| crystal | space group | method | result |
|---|---|---|---|
| Rb4K2SbAs | P-6m2 | r2SCAN+rVV10 | electron density of states mass 0.16 m_e; effective density of conduction states at 300 K 1.6e+18 per cm³; distance to the next conduction band 2.09 eV; hole mass 3.0 m_e; hole density of states mass 7.3 m_e; effective density of valence states at 300 K 5e+20 per cm³ |
| CsTl2OsCl8 | P2/m | r2SCAN+rVV10 | electron density of states mass 4.7 m_e; effective density of conduction states at 300 K 2.5e+20 per cm³; distance to the next conduction band of its spin 0.03 eV; hole mass 1.2 m_e; hole density of states mass 2.6 m_e; effective density of valence states at 300 K 1e+20 per cm³ |
| Al2O3 | P21/c | r²SCAN | electron density of states mass 0.40 m_e; effective density of conduction states at 300 K 6.4e+18 per cm³; distance to the next conduction band 2.45 eV; hole mass 3.8 m_e; hole density of states mass 5.0 m_e; effective density of valence states at 300 K 2.8e+20 per cm³ |
| 6H hexagonal perovskite CsNiF3 | - | r2SCAN+U | electron density of states mass 6.4 m_e; effective density of conduction states at 300 K 4.1e+20 per cm³; distance to the next conduction band of its spin 0.00 eV; distance to the conduction bottom of the other spin 0.18 eV; hole mass 13 m_e; hole density of states mass 8.6 m_e |
| Sr2LaUO6 | P21/c | r2SCAN+U | electron density of states mass 2.5 m_e; effective density of conduction states at 300 K 9.8e+19 per cm³; distance to the next conduction band of its spin 0.00 eV; distance to the conduction bottom of the other spin 0.18 eV; hole density of states mass 28 m_e; effective density of valence states at 300 K 3.6e+21 per cm³ |
| C16H18NO3P | P-1 | r2SCAN+rVV10 | electron density of states mass 6.6 m_e; effective density of conduction states at 300 K 4.2e+20 per cm³; distance to the next conduction band 0.04 eV; hole mass 19 m_e; hole density of states mass 13 m_e; effective density of valence states at 300 K 1.1e+21 per cm³ |
| UOICl | R3m | r2SCAN+rVV10 | electron density of states mass 5.2 m_e; effective density of conduction states at 300 K 3e+20 per cm³; distance to the next conduction band of its spin 0.07 eV; distance to the conduction bottom of the other spin 0.86 eV; hole mass 7.4 m_e; hole density of states mass 3.3 m_e |
| Sr11Ge4N6 | P4/nbm | r²SCAN | electron density of states mass 4.5 m_e; effective density of conduction states at 300 K 2.4e+20 per cm³; distance to the next conduction band 0.00 eV; hole mass 0.88 m_e; hole density of states mass 1.9 m_e; effective density of valence states at 300 K 6.4e+19 per cm³ |
| NASICON-type Na4Fe2(PO4)3 | - | r2SCAN+U | electron density of states mass 16 m_e; effective density of conduction states at 300 K 1.6e+21 per cm³; distance to the next conduction band of its spin 1.76 eV; hole density of states mass 25 m_e; effective density of valence states at 300 K 3.1e+21 per cm³; distance to the next valence band of its spin 1.99 eV |
| Rb2KRuF6 | C2/m | r²SCAN | electron density of states mass 10 m_e; effective density of conduction states at 300 K 8.1e+20 per cm³; distance to the next conduction band of its spin 1.71 eV; distance to the conduction bottom of the other spin 1.63 eV; hole mass 49 m_e; hole density of states mass 25 m_e |
| Tl3UGe2Te6 | C2/m | r2SCAN+rVV10 | electron density of states mass 3.2 m_e; effective density of conduction states at 300 K 1.4e+20 per cm³; distance to the next conduction band of its spin 0.00 eV; hole mass 0.98 m_e; hole density of states mass 0.85 m_e; effective density of valence states at 300 K 2e+19 per cm³ |
| Na2HTeSO5F3 | P21/c | r²SCAN | electron density of states mass 4.0 m_e; effective density of conduction states at 300 K 2e+20 per cm³; distance to the next conduction band 0.05 eV; hole mass 17 m_e; hole density of states mass 12 m_e; effective density of valence states at 300 K 1.1e+21 per cm³ |
| CaZrV2O8 | I-4m2 | r²SCAN | electron density of states mass 0.99 m_e; effective density of conduction states at 300 K 2.5e+19 per cm³; distance to the next conduction band 0.80 eV; hole mass 4.5 m_e; hole density of states mass 6.7 m_e; effective density of valence states at 300 K 4.4e+20 per cm³ |
| ErBi2O4I | P4/mmm | r²SCAN | electron density of states mass 0.25 m_e; effective density of conduction states at 300 K 3.2e+18 per cm³; distance to the next conduction band 1.73 eV; hole mass 0.74 m_e; hole density of states mass 3.3 m_e; effective density of valence states at 300 K 1.5e+20 per cm³ |
| CsHBr2 | I4/mcm | r2SCAN+rVV10 | electron density of states mass 0.39 m_e; effective density of conduction states at 300 K 6e+18 per cm³; distance to the next conduction band 0.60 eV; hole mass 1.7 m_e; hole density of states mass 6.1 m_e; effective density of valence states at 300 K 3.7e+20 per cm³ |
| NaGaMo2O8 | C2/c | r²SCAN | electron density of states mass 3.2 m_e; effective density of conduction states at 300 K 1.4e+20 per cm³; distance to the next conduction band 0.00 eV; hole mass 7.9 m_e; hole density of states mass 7.1 m_e; effective density of valence states at 300 K 4.7e+20 per cm³ |
| EuC2O2N2 | R3c | r²SCAN | electron density of states mass 4.5 m_e; effective density of conduction states at 300 K 2.4e+20 per cm³; distance to the next conduction band of its spin 0.00 eV; distance to the conduction bottom of the other spin 0.13 eV; hole density of states mass 47 m_e; effective density of valence states at 300 K 8.1e+21 per cm³ |
| C13H13F3O3S | Cc | r2SCAN+rVV10 | electron density of states mass 15 m_e; effective density of conduction states at 300 K 1.5e+21 per cm³; distance to the next conduction band 0.00 eV; hole mass 38 m_e; hole density of states mass 18 m_e; effective density of valence states at 300 K 1.8e+21 per cm³ |
| BaCdOTe | P63mc | r2SCAN+rVV10 | electron density of states mass 0.22 m_e; effective density of conduction states at 300 K 2.6e+18 per cm³; distance to the next conduction band 0.48 eV; hole mass 0.79 m_e; hole density of states mass 1.6 m_e; effective density of valence states at 300 K 5e+19 per cm³ |
| NiNb2O6 | P42/mnm | r2SCAN+U | electron density of states mass 3.5 m_e; effective density of conduction states at 300 K 1.6e+20 per cm³; distance to the next conduction band of its spin 0.01 eV; hole mass 2.2 m_e; hole density of states mass 2.1 m_e; effective density of valence states at 300 K 7.5e+19 per cm³ |
| MnHBr4 | P-1 | r2SCAN+U+rVV10 | electron density of states mass 5.0 m_e; effective density of conduction states at 300 K 2.8e+20 per cm³; distance to the next conduction band of its spin 2.63 eV; hole mass 2.3 m_e; hole density of states mass 2.0 m_e; effective density of valence states at 300 K 7.3e+19 per cm³ |
| NaPb2LaSe4 | P2/m | r2SCAN+rVV10 | electron density of states mass 0.69 m_e; effective density of conduction states at 300 K 1.4e+19 per cm³; distance to the next conduction band 0.41 eV; hole mass 0.65 m_e; hole density of states mass 0.62 m_e; effective density of valence states at 300 K 1.2e+19 per cm³ |
| Sc2Pd2BiSb | Pm | r²SCAN | electron density of states mass 2.7 m_e; effective density of conduction states at 300 K 1.1e+20 per cm³; distance to the next conduction band 0.00 eV; hole mass 0.35 m_e; hole density of states mass 0.94 m_e; effective density of valence states at 300 K 2.3e+19 per cm³ |
| MgHgSe2 | P1 | r2SCAN+rVV10 | electron density of states mass 0.19 m_e; effective density of conduction states at 300 K 2e+18 per cm³; distance to the next conduction band 1.40 eV; hole mass 1.1 m_e; hole density of states mass 1.7 m_e; effective density of valence states at 300 K 5.5e+19 per cm³ |